Simulation summary

[HSE06 with spin–orbit coupling] Zn2Ge2AsP3 (space group C2), free holes: S at carrier concentration 1e+18 cm⁻³ and T = 300 K = 445 μV/K, S at carrier concentration 1e+19 cm⁻³ and T = 300 K = 264 μV/K, S at carrier concentration 1e+20 cm⁻³ and T = 300 K = 120 μV/K, S at carrier concentration 1e+21 cm⁻³ and T = 300 K = 41 μV/K
[r²SCAN] GaZnCuRu (space group F-43m): plasma frequency = 6.21 eV, rms electron group velocity at EF = 7.09 ×10⁵ m/s, resistivity–mean free path product (ρλ) = 9.83 ×10⁻¹⁶ Ω m²
[r²SCAN] MgLa2GeO6(01-15) (space group R-3): E_surf = 1.43 J m⁻²
[HSE] NaMn2H2Si3BO11 (space group P-1): maximum magnitude of the atomic-sphere moment μ(Mn) = 4.29 Bohr magnetons